{"formula": "zero-dimensional perovskite tetracesium lead hexabromide", "xc": "MS2", "volume of the unit cell (hexagonal axes, 66 atoms) [Å³]": 2880}